{"formula": "F2Mn2O", "sg": "P1, #1", "xc": "r2SCAN+U", "volume [Å³/atom]": 13}
{"formula": "chalcopyrite cadmium germanium arsenide", "xc": "DFT-PBEsol", "volume [Å³/atom]": 25}
{"formula": "BiCu2F4S2Sb", "sg": "Amm2, #38", "xc": "DFT (r2SCAN)", "volume [Å³/atom]": 17}
{"formula": "AgGaMg2S4", "sg": "Pmn21, #31", "xc": "r2SCAN+rVV10", "volume [Å³/atom]": 22}